Simulation summary

DFT-r2SCAN gives Pd₅Cu₂Si (#55) a N(E_F) of 0.40 per eV per atom.
DFT-r2SCAN gives Ca₂AgSi (#11) a N(E_F) of 0.59 per eV per atom.
DFT-r2SCAN predicts that TaWMn₄ (#164) has a N(E_F) of 0.75 per eV per atom.
DFT-r2SCAN gives La₂NiAu (#31) a N(E_F) of 0.89 per eV per atom.
r²SCAN+rVV10 gives Ba₃La₂PuTe₆ (#12) a N(E_F) of 0.52 per eV per atom.
DFT-r2SCAN predicts that Ag₂SnSb (#12) has a N(E_F) of 0.31 per eV per atom.
DFT-r2SCAN predicts that Ag2Au3In2 (C2/m) has a N(E_F) of 0.29 per eV per atom.
DFT-r2SCAN gives Ba₃SrPt₈ (#160) a N(E_F) of 0.53 per eV per atom.